Simulation summary

compound, space group, system, theory, result
monoclinic GeSeS, P21/c, -, r2SCAN+rVV10, rms atomic displacement of germanium per Cartesian direction at 298 K 0.128 Å; rms atomic displacement of selenium per Cartesian direction at 298 K 0.143 Å; rms atomic displacement of sulfur per Cartesian direction at 298 K 0.141 Å
Sn4SeS5, C2/m, at 300 K, r2SCAN+rVV10, Λ_median of heat-carrying phonons 11 nm; median group velocity v_g of the heat carriers 1.8 km/s; median τ_ph (heat carriers) 6.1 ps